r2SCAN+D4 run on tetragonal Bi3S3O2 [I4/mmm] finished: cell volume V = 659.2 Å³, number of atoms in the cell = 32
rSCAN run on W3Re [P4/mmm] finished: cell volume (Z = 1) = 61.80 Å³, volume per atom = 15.45 Å³
DFT-r2SCAN run on monoclinic Re2Nb2Ba3K2O13 [C2/m] finished: volume of the unit cell (Z = 4) = 1373 Å³, volume per atom = 15.60 Å³
SevenNet-l3i5 (machine-learned potential) run on CoSi2 [I4/mcm] finished: unit cell volume (Z = 4) = 145.9 Å³
DFT-r2SCAN run on Ni3Fe2Te2O12 [R3] finished: unit cell volume (hexagonal axes, 57 atoms) = 596.2 Å³, volume per atom = 10.46 Å³
SevenNet-0 (machine-learned potential) run on hexagonal Hf2CSb [P6_3/mmc] finished: cell volume = 139.9 Å³, number of formula units Z = 2, volume per atom = 17.49 Å³
PET-MAD-S 1.6 (machine-learned potential) run on rhombohedral K5HF4 [R-3m] finished: unit cell volume (hexagonal axes) = 581.1 Å³, number of formula units Z = 3
PBE+D3 run on KClO4 [Pnma] finished: volume of the unit cell (Z = 4) = 368.6 Å³, volume per atom = 15.36 Å³